Computed values

## Cd2HgZn2Te5 (R3m)
PET-OMAD-S+D3(BJ) (machine-learned potential) results
formation energy: -0.2 eV/atom

## YNi2Ge (P63/mmc)
DFT-r2SCAN results
formation energy: -0.6 eV/atom